DFT results

- TiAl3(101)/hexagonal CdSe(11-20) stack: r2SCAN+rVV10 (remark: this method failed a lab check: work of separation) work of separation per unit area 1.58 J/m²